compound, symmetry, method, remark, result
Fe₃MnP₄, "Pmm2, orthorhombic", LDA, -, formation enthalpy -0.41 eV per atom
CuAl₂(101) (I4/mcm) on a MgWO₄(010) (P2/c) substrate, -, r2SCAN+rVV10, this method failed a lab check: work of separation, interfacial work of separation 0.70 J/m^2
ISbSrZn, "R3̄m, rhombohedral", r2SCAN+rVV10, -, hull distance 17 meV per atom; cohesive energy of the solid 3.05 eV per atom; mass density 5.03 g/cm3; spin-orbit-corrected formation energy per atom -1.075 eV per atom
Ta2RhS6, C2/m, r2SCAN+rVV10, -, shortest Rh–S distance 2.32 Å; shortest Ta–S distance 2.47 Å